compound & symmetry & functional & remark & result \\
\hline
SnCdO2 & P4/nmm & rev-vdW-DF2 & - & cell volume 131.6 Å³; number of formula units Z 2; volume per atom 16.45 Å³ \\
Na2WO4 & Fddd & r²SCAN & - & unit-cell volume (56 atoms) 845.0 Å³; volume per atom 15.09 Å³ \\
Ti5Be2B8 & Cmmm & r²SCAN & - & cell volume 268.8 Å³; number of formula units Z 2; volume per atom 8.960 Å³ \\
Sc5MnCo6 & Immm & r²SCAN & - & volume of the unit cell 352.6 Å³; number of formula units Z 2 \\
RuPt2AgAu4 & #166 & r²SCAN & - & conventional cell volume (hexagonal axes) 400.3 Å³; number of atoms in the cell 24; volume per atom 16.68 Å³ \\
LiPbGaF6 & #163 & PBE & - & volume of the unit cell 256.0 Å³; number of atoms in the cell 18 \\
ZrMoN2 & P-3m1 & PBE & - & unit cell volume 44.74 Å³; number of formula units Z 1; volume per atom 11.18 Å³ \\
Re9Al8Si10 & I4mm & PBEsol & - & cell volume V (Z = 2) 721.4 Å³; volume per atom 13.36 Å³ \\
BaAlBO3F2 & #176 & PET-OMAD-S (machine-learned potential) & - & cell volume (Z = 2) 191.7 Å³ \\
In2GaAlSe6 & #146 & PBE & - & unit cell volume (hexagonal axes) 721.5 Å³; number of formula units Z 3 \\
Dy2SbSe & #59 & r2SCAN+rVV10 & - & unit cell volume 209.8 Å³; number of atoms in the cell 8; volume per atom 26.23 Å³ \\
PbZnS2 & #156 & PET-MAD-S 1.6 (machine-learned potential) & doubtful: it relaxed to a cell whose proportions differ from the given one's by over 8% & unit cell volume 293.5 Å³; number of atoms in the cell 12 \\
FeAu5 & #65 & PBEsol & not the ground state & cell volume V 195.4 Å³; number of atoms in the cell 12; volume per atom 16.29 Å³ \\
WMoS4 & P-6m2 & r2SCAN+D4 & - & unit-cell volume 119.1 Å³; number of atoms in the cell 6 \\
CoPtAsO6 & #149 & r2SCAN+U & - & unit cell volume 83.79 Å³; number of atoms in the cell 9; volume per atom 9.310 Å³ \\
NaSrCd2GeBi & #164 & r2SCAN+rVV10 & - & volume of the conventional unit cell (Z = 2) 315.4 Å³ \\
TiVMn3Sn & #156 & r²SCAN & - & unit cell volume (Z = 1) 91.86 Å³ \\
Ga2Ge2O7 & #227 & PBEsol & - & cell volume V 848.9 Å³; number of formula units Z 8; volume per atom 9.646 Å³ \\
SnSiO4 & C2221 & PBE & - & unit cell volume 420.1 Å³; number of atoms in the cell 24 \\
In4P2AsSb & Cm & PBE & - & volume of the unit cell 472.8 Å³; number of atoms in the cell 16; volume per atom 29.55 Å³ \\
Sc3Ta3Ru8Sn2 & #221 & r2SCAN+rVV10 & - & volume of the conventional unit cell (16 atoms) 252.3 Å³ \\
CsInCuSe2 & Cmme & r2SCAN+SOC & - & conventional cell volume 622.8 Å³; number of formula units Z 4; volume per atom 31.14 Å³ \\
AgTlGeSe4 & #82 & PBEsol & - & unit cell volume 359.9 Å³; number of formula units Z 2; volume per atom 25.71 Å³ \\
LaAu4Sn & P6/mmm & PBEsol & - & volume of the conventional unit cell (6 atoms) 129.2 Å³ \\